Computed values

When BiGeTe₃ (R3̄) is calculated with r²SCAN+rVV10, the conventional cell volume (hexagonal axes, 30 atoms) is 1022 Å³.
We ran r²SCAN+rVV10 on FePtSe₄ (C2/m) and found that its conventional cell volume (12 atoms) is 242.3 Å³.
We ran MACE-MPA-0+D3(BJ) (machine-learned potential) on ordered Zr₀.₅Ti₀.₅O₂ (C2/m) and found that its conventional cell volume is 327.4 Å³, its number of atoms in the cell is 24 and its volume per atom is 13.64 Å³.
When CsBrF (I4/mmm) is calculated with DFT-PBEsol, the conventional cell volume (Z = 4) is 358.8 Å³.
When KHg2BSe2S2 (Pmn21) is calculated with DFT-HSE06, the conventional cell volume (Z = 2) is 386.4 Å³ and the volume per atom is 24.15 Å³.
We ran DFT-PBEsol on Zr₅Ir₄Co (P4/mmm) and found that its conventional cell volume (10 atoms) is 169.5 Å³ and its volume per atom is 16.95 Å³.
We ran SevenNet-l3i5 (machine-learned potential) on BaSr₃O₃ (R3m) and found that its conventional cell volume (hexagonal axes, Z = 3) is 594.3 Å³.
We ran r²SCAN+rVV10 on C28H32Br2CuN8O2 (P-1) and found that its conventional cell volume is 711.0 Å³ and its number of atoms in the cell is 73.
We ran DFT-r2SCAN on Zr3Si2 (P4/mbm) and found that its conventional cell volume is 187.3 Å³ and its number of formula units Z is 2.
We ran DFT-r2SCAN on La₄N₂S₃ (Pnnm) and found that its conventional cell volume (18 atoms) is 430.2 Å³ and its volume per atom is 23.90 Å³.
When Ag₃Bi (Pm3̄m) is calculated with PET-OMAD-S (machine-learned potential), the conventional cell volume is 78.39 Å³ and the number of atoms in the cell is 4.
We ran RPBE on hexagonal nickel(II) telluride and found that its conventional cell volume is 76.42 Å³ and its number of formula units Z is 2.
We ran DFT-r2SCAN on Sc4Ir2In5 (P2/m) and found that its conventional cell volume (11 atoms) is 232.6 Å³ and its volume per atom is 21.15 Å³.
When ordered Cd₀.₇₅Hg₀.₂₅S (Amm2) is calculated with TM, the conventional cell volume (16 atoms) is 425.7 Å³.
We ran DFT-PBE on ordered Mo₀.₅W₀.₅N (P3̄m1) and found that its conventional cell volume (16 atoms) is 162.2 Å³.
When Pt2NiZn (Cmmm) is calculated with vdW-DF2, the conventional cell volume is 122.6 Å³ and the number of formula units Z is 2.